Q: What does DFT-r2SCAN give for orthorhombic Cu3Ge (copper germanide) (Imm2)?
A: The density of electronic states at εF is 0.25 per eV per atom.

Task: estimate the DFT-r2SCAN result for CaNiSn2 (Cmcm).
Answer: density of electronic states at εF 0.33 per eV per atom

Task: estimate the DFT-r2SCAN result for monoclinic Hf2CoSb (P2_1/m).
Answer: density of electronic states at εF 0.50 per eV per atom

Task: estimate the DFT-r2SCAN result for hexagonal Nb4ZnInC2 (P-6m2).
Answer: density of electronic states at εF 0.40 per eV per atom

Task: estimate the DFT-r2SCAN result for orthorhombic Lu5Re2C7 (Cmmm).
Answer: density of electronic states at εF 0.19 per eV per atom

Q: What does DFT-r2SCAN give for monoclinic Y2Cu2Ga3 (C2/m)?
A: The density of electronic states at εF is 0.39 per eV per atom.

Q: What does DFT-r2SCAN give for Sr2Ga3Al4Ge (P-4m2)?
A: The density of electronic states at εF is 0.21 per eV per atom.

Task: estimate the DFT-r2SCAN result for orthorhombic Mn2Pd5Si (Pbam).
Answer: density of electronic states at εF 0.22 per eV per atom

Q: What does DFT-r2SCAN give for orthorhombic La2Ni5Cu5 (Pmmm)?
A: The density of electronic states at εF is 0.38 per eV per atom.

Task: estimate the DFT-r2SCAN result for Ti3Ta3Pt2 (Pmm2).
Answer: density of electronic states at εF 0.45 per eV per atom

Task: estimate the DFT-r2SCAN result for Y2RuGeSi (C2/m).
Answer: density of electronic states at εF 0.47 per eV per atom

Q: What does DFT-r2SCAN give for UNi2SiC (Cmcm)?
A: The density of electronic states at εF is 0.73 per eV per atom.

Task: estimate the r2SCAN+rVV10 result for rhombohedral LaYBi2 (R-3m).
Answer: density of electronic states at εF 0.11 per eV per atom

Task: estimate the DFT-r2SCAN result for orthorhombic Hf5Co6Al (Immm).
Answer: density of electronic states at εF 0.32 per eV per atom

Task: estimate the DFT-r2SCAN result for NbVMn4 (F-43m).
Answer: density of electronic states at εF 0.71 per eV per atom

Q: What does DFT-r2SCAN give for cubic TiFe3C (Pm-3m)?
A: The density of electronic states at εF is 0.45 per eV per atom.

Task: estimate the DFT-r2SCAN result for orthorhombic La2Cu3 (Cmce).
Answer: density of electronic states at εF 0.70 per eV per atom

Task: estimate the DFT-r2SCAN result for tetragonal Zr5CuZn4 (P4/mmm).
Answer: density of electronic states at εF 0.67 per eV per atom

Q: What does DFT-r2SCAN give for trigonal YPd3In2 (P-3m1)?
A: The density of electronic states at εF is 0.41 per eV per atom.

Task: estimate the DFT-r2SCAN result for tetragonal Ca2Pt3CuGe4 (P-4m2).
Answer: density of electronic states at εF 0.40 per eV per atom

Task: estimate the DFT-r2SCAN result for monoclinic UCrGa2 (P2_1/m).
Answer: density of electronic states at εF 0.34 per eV per atom

Task: estimate the DFT-r2SCAN result for Mg2Co2Sn (P4/mbm).
Answer: density of electronic states at εF 0.71 per eV per atom

Task: estimate the DFT-r2SCAN result for orthorhombic SrCaAuSi3 (Fmmm).
Answer: density of electronic states at εF 0.12 per eV per atom

Q: What does DFT-r2SCAN give for tetragonal Pd9InSb2 (P4/mmm)?
A: The density of electronic states at εF is 0.33 per eV per atom.

Q: What does DFT-r2SCAN give for orthorhombic La2Pt3As (Fmmm)?
A: The density of electronic states at εF is 0.28 per eV per atom.

Q: What does DFT-r2SCAN give for CoSb2 (Pnnm)?
A: The density of electronic states at εF is 0.28 per eV per atom.

Q: What does DFT-r2SCAN give for hexagonal Zr6FeSb2 (P-62m)?
A: The density of electronic states at εF is 0.64 per eV per atom.

Q: What does DFT-r2SCAN give for tetragonal LuTi2Ga4 (I4/mmm)?
A: The density of electronic states at εF is 0.49 per eV per atom.

Q: What does DFT-r2SCAN give for trigonal CoIrSb2 (P-3m1)?
A: The density of electronic states at εF is 0.48 per eV per atom.

Q: What does DFT-r2SCAN give for orthorhombic CrFe14Ga (Cmmm)?
A: The density of electronic states at εF is 0.56 per eV per atom.

Task: estimate the DFT-r2SCAN result for cubic YMgPtAg (F-43m).
Answer: density of electronic states at εF 0.60 per eV per atom

Task: estimate the DFT-r2SCAN result for TbAl2Ge2 (P-3m1).
Answer: density of electronic states at εF 0.29 per eV per atom